Simulation summary

r2SCAN meta-GGA gives HfGe3 (space group #51) a volume of the unit cell of 167.5 Å³ and a number of formula units Z of 2.